Computed values

We ran DFT (r2SCAN) on SrCaMn2O6 (P21/m) and found that its unit cell volume (20 atoms) is 212.0 Å³ and its volume per atom is 10.60 Å³.
We ran DFT (PBEsol) on Li2F (P-3m1) and found that its unit cell volume (Z = 1) is 35.85 Å³.
When YTeF (P63mc, hexagonal) is calculated with DFT (PBEsol), the unit cell volume is 140.2 Å³ and the number of formula units Z is 2.
We ran DFT (r2SCAN) on Ti5Pt3 (Cmmm) and found that its unit cell volume (Z = 2) is 252.3 Å³.
When auricupride (AuCu3) is calculated with MS2, the unit cell volume (4 atoms) is 50.51 Å³.
We ran DFT (r2SCAN) on wurtzite CdTe (P63mc) and found that its unit cell volume is 141.1 Å³, its number of atoms in the cell is 4 and its volume per atom is 35.28 Å³.
When MgLa2Co2 (Immm, orthorhombic) is calculated with DFT (r2SCAN), the unit cell volume (Z = 2) is 220.1 Å³.
When Cd2ZnTe3 (Imm2, orthorhombic) is calculated with Stillinger-Weber (force field), the unit cell volume is 384.0 Å³, the number of formula units Z is 2 and the volume per atom is 32.00 Å³.
When MgZn3Te4 (P3m1) is calculated with DFT (r2SCAN), the unit cell volume (8 atoms) is 238.6 Å³.
When Er2Mn3Si5 (P4/mnc, tetragonal) is calculated with DFT (r2SCAN), the unit cell volume is 607.6 Å³, the number of formula units Z is 4 and the volume per atom is 15.19 Å³.
We ran PET-MAD-S 1.6 (machine-learned potential) on NbAl2Ir (P4/mmm, tetragonal) and found that its unit cell volume (4 atoms) is 60.30 Å³.
We ran DFT-LDA on CoNiPI (P3m1, trigonal) and found that its unit cell volume (Z = 1) is 74.42 Å³ and its volume per atom is 18.61 Å³.
When Y5ScN4 (C2/m) is calculated with r²SCAN+rVV10, the unit cell volume is 350.7 Å³, the number of atoms in the cell is 20 and the volume per atom is 17.54 Å³.
When InBPAs (P3m1, trigonal) is calculated with DFT-LDA, the unit cell volume (4 atoms) is 74.12 Å³.
We ran r²SCAN+rVV10 on C8H4F4N2O (P-1, triclinic) and found that its unit cell volume (38 atoms) is 379.2 Å³.
We ran r²SCAN+rVV10 on Ca3TeSe2 (Immm, orthorhombic) and found that its unit cell volume (12 atoms) is 334.1 Å³.
We ran r²SCAN+U on Ba2YCu3O6F (Pmmm, orthorhombic) and found that its unit cell volume (13 atoms) is 178.4 Å³ and its volume per atom is 13.72 Å³.
When AgCu2AsSe4 (P-42m, tetragonal) is calculated with PET-OMAD-S (machine-learned potential), the unit cell volume (8 atoms) is 158.8 Å³.
When YInBN3 (I4mm, tetragonal) is calculated with DFT (PBE), the unit cell volume is 161.6 Å³, the number of atoms in the cell is 12 and the volume per atom is 13.46 Å³.
We ran WC on KScO2 (P63/mmc, hexagonal) and found that its unit cell volume is 107.3 Å³ and its number of atoms in the cell is 8.
We ran PET-OMat-S (machine-learned potential) on Ta2MnAu9 (P4/mmm, tetragonal) and found that its unit cell volume is 215.0 Å³ and its number of formula units Z is 1.
We ran DFT (r2SCAN) on Cd4HgS4Se (R3m, rhombohedral) and found that its unit cell volume (hexagonal axes) is 785.4 Å³ and its number of atoms in the cell is 30.
We ran DFT (PBEsol) on TaNb2TiN4 (P3m1) and found that its unit cell volume is 83.02 Å³ and its number of formula units Z is 1.
When HfInSn (Cmcm, orthorhombic) is calculated with PET-MAD-S 1.6 (machine-learned potential), the unit cell volume (12 atoms) is 266.1 Å³.